DFT results

When TaNb4C4 (I4/m) is calculated with DFT (r2SCAN), the rigidity modulus is 167 GPa, the elastic modulus is 413 GPa, the Poisson's coefficient ν is 0.24, the density is 9.02 g/cc, the bulk modulus B is 262 GPa and the universal anisotropy index A^U is 0.25.
We ran r2SCAN+rVV10 on an orthorhombic Pb$_{2}$OClF (010)/orthorhombic Sb$_{2}$S$_{3}$ (100) junction and found that its work of separation per unit area is 0.22 J/m², its shortest interatomic distance across the interface is 3.16 Å and its interfacial dipole shift is 0.09 eV.
We ran DFT (r2SCAN) on Al$_{5}$As$_{3}$S$_{3}$ (Pmm2, no. 25) (T/K = 300) and found that its 50% quantile of the κ$_{L}$-weighted phonon frequency distribution is 56 cm^-1 and its 90% quantile of the κ$_{L}$-weighted phonon frequency distribution is 121 cm^-1.
We ran PET-OMAD-S (machine-learned potential) on ScZr$_{2}$PdCu$_{2}$Al$_{3}$ (Amm2, no. 38) (remark: without LO-TO splitting) and found that its highest phonon wavenumber at q = 0 (without LO–TO splitting) is 333 cm^-1.
We ran r2SCAN with HSE06 band edges on a Zr atom occupying a Tb lattice site in zircon-type terbium phosphate (at the chemical potential limit most favorable to the defect) and found that its formation energy (charge +1, Fermi level at VBM) is -3.57 eV, its formation energy (charge 0, Fermi level at VBM) is 1.56 eV and its formation energy (charge -1, Fermi level at VBM) is 8.67 eV.
When Sr2TaVO6 (I4/m) is calculated with r2SCAN+U, the unsigned quadrupole coupling constant (QCC) of Ta is 320 MHz, the position of the highest-frequency peak in the tantalum NQR spectrum is 68.6 MHz, the EFG V$_{zz}$ (V) is -7.91 ×10²¹ V/m², the electric field gradient asymmetry η at the vanadium nucleus is 0.00, the unsigned quadrupole coupling constant (QCC) of V is 9.94 MHz and the position of the highest-frequency peak in the vanadium NQR spectrum is 2.13 MHz.
We ran DFT (r2SCAN) on Tl2Nb3TeS6 (P-62m) and found that its V/N is 22.5 Å3/atom.
When C2H3N (P21/c) (at 3 GPa) is calculated with r2SCAN+D3(BJ)-ATM, the electron effective mass m* is 1.51 m0.
When Y$_{3}$IrIn$_{5}$ (P$\bar{6}$2m, no. 189) is calculated with DFT (r2SCAN), the ratio of absorption cross-section to particle volume for a small sphere suspended in water at wavelengths of 400 to 700 nm is 12 μm²/μm³ and the ratio of absorption cross-section to particle volume for a small sphere suspended in water at wavelengths of 700 to 1350 nm is 5.5 μm²/μm³.
We ran DFT (r2SCAN) on Ti$_{5}$CuGa$_{3}$ (P6$_{3}$/mcm, no. 193) and found that its PDOS(E$_{F}$) of titanium 3d orbitals per eV per atom of Ti is 1.10, its PDOS(E$_{F}$) of copper 3d orbitals per eV per atom of Cu is 0.15, its PDOS(E$_{F}$) of gallium 4s orbitals per eV per atom of Ga is 0.008 and its PDOS(E$_{F}$) of gallium 4p orbitals per eV per atom of Ga is 0.18.
We ran HSE06+SOC on electrons in LiRhO2 (Fd-3m) and found that its thermoelectric power (TEP) at 900 K with doping of 1e+18 per cubic centimetre is -791 μV K⁻¹, its thermoelectric power (TEP) at 900 K with doping of 1e+19 per cubic centimetre is -592 μV K⁻¹, its thermoelectric power (TEP) at 900 K with doping of 1e+20 per cubic centimetre is -395 μV K⁻¹ and its thermoelectric power (TEP) at 900 K with doping of 1e+21 per cubic centimetre is -203 μV K⁻¹.
When BaScBi$_{2}$ (C2/m, no. 12) is calculated with r2SCAN+rVV10, the average interband contribution to Im(ε) in the 800–2500 nm range is 5.8.